Calculations on Co9CuNbW in R3m with r²SCAN yield a unit cell volume (hexagonal axes) of 414.5 Å³ and a number of formula units Z of 3. With PW91, we obtain for β-tin Si in I41/amd a unit cell volume of 62.00 Å³ and a number of atoms in the cell of 4. Calculations on MgZn3O4 in P-43m with r²SCAN yield a unit cell volume of 94.36 Å³ and a number of atoms in the cell of 8. With rev-vdW-DF2, we obtain for Br6IrK2Li in P-3m1 a unit cell volume (Z = 1) of 291.4 Å³ and a volume per atom of 29.14 Å³.